orthorhombic Fe2ScO5B (space group Pbam, orthorhombic)
functional: r²SCAN+U
elastic shear modulus: 63.8 GPa
elastic modulus: 169 GPa
Poisson ratio: 0.33
density: 4.34 g/cm³
bulk modulus of elasticity: 159 GPa
AU: 0.88